## GaSn2Sb (space group Pmm2)
r2SCAN+rVV10 results
unit cell volume: 507.2 Å³
number of formula units Z: 4

## PdGa2F5 (space group P4/mmm)
r2SCAN results
cell volume V: 136.4 Å³
number of formula units Z: 1

## Sr2Pd4P3 (space group I-4m2)
PET-OMat-S (machine-learned potential) results
unit-cell volume (Z = 2): 347.4 Å³

## B20 MnSi (space group P213)
r2SCAN results
unit cell volume (8 atoms): 94.56 Å³

## Tl2Sc2UTe6 (space group C2/m)
r2SCAN+rVV10 results
cell volume (22 atoms): 759.4 Å³
volume per atom: 34.52 Å³

## ZrTaSi2 (space group P4/mmm)
LDA results
volume of the conventional unit cell (4 atoms): 69.14 Å³
volume per atom: 17.29 Å³

## B2 VRu (space group Pm-3m)
rSCAN results
unit cell volume: 26.65 Å³
number of formula units Z: 1

## Ru6GaGe (space group P-6m2)
HISS results
conventional cell volume: 106.5 Å³
number of atoms in the cell: 8